Simulation summary

Compound & Space group & Case & Functional & Result \\
\hline
Ti$_{3}$VCrN$_{5}$ & R3m & +2% biaxial strain in the (0001) plane, other dimensions held & r2SCAN & density of electronic states g(E) within roughly 0.2 eV on either side of the Fermi level 0.484 states/eV per atom; near-E$_{F}$ spin polarization 22.04 %; maximum local spin moment 2.462 Bohr magnetons \\
La$_{4}$CoAg$_{2}$ & C2/m & at 6 GPa & HSE06 & density of electronic states g(E) within roughly 0.2 eV on either side of the Fermi level 0.682 states/eV per atom \\